Calculated properties

Sr4CaF10 [I4/m], electrons
functional: r²SCAN+SOC
maximum S²σ/τ at 300 K: 3.1 ×10¹⁰ W/(m K² s)
maximum S²σ/τ at 600 K: 8.5 ×10¹⁰ W/(m K² s)
maximum S²σ/τ at 900 K: 15 ×10¹⁰ W/(m K² s)

C10H6N2O4 [P-1, triclinic], missing O atom, site 2i at 0.29 0.43 0.92, in equilibrium with the phases into which the crystal would decompose
functional: r²SCAN+rVV10 with HSE06 band edges
remark: Its formation energy is below zero at every Fermi level, so either the crystal takes up this defect in bulk, or a competing phase that would limit it isn't listed
formation energy E_f of the defect with charge +1 for a Fermi level at the top of the valence band: -0.91 eV
formation energy E_f of the defect with charge 0 for a Fermi level at the top of the valence band: -0.45 eV

Na2BSO4F3 [P-1, triclinic], at 300 K
functional: r2SCAN
median free path ℓ of the phonons that carry heat: 5.0 nm
median phonon group velocity (heat-carrying modes): 2.3 km/s
median lifetime of the phonons responsible for heat conduction: 2.0 ps

WMoTeSe3 [P3m1]
functional: r²SCAN+rVV10
E above hull: 26 meV/atom
atomization energy per atom: 4.72 eV per atom
density: 8.18 g/cm3
energy of formation including the spin-orbit interaction: -0.532 eV per atom